Computed values

Compound & Space group & Functional & Remark & Result \\
\hline
TaSiCSn & P3m1 & PBEsol & - & unit cell volume 199.7 Å³; number of atoms in the cell 12 \\
LaFCl2 & P6_3/mmc & vdW-DF-C09 & doubtful: it relaxed to a cell whose proportions differ from the given one's by over 8% & unit cell volume 179.9 Å³; number of atoms in the cell 8 \\
Zr2Ag2In3Sn & Fmmm & PBEsol & - & unit cell volume 647.1 Å³; number of formula units Z 4; volume per atom 20.22 Å³ \\
Mo-Rh-Co compound MoRh2Co & Pmm2 & PBEsol & - & unit cell volume 104.1 Å³; number of formula units Z 2 \\